DFT-PBE predicts that ordered Mg$_{0.75}$Zn$_{0.25}$O [Pm$\bar{3}$m] (remark: doubtful: it includes the strain energy of another functional's geometry) has a mixing enthalpy with respect to Fm$\bar{3}$m MgO and Fm$\bar{3}$m ZnO of -11.70 meV per atom.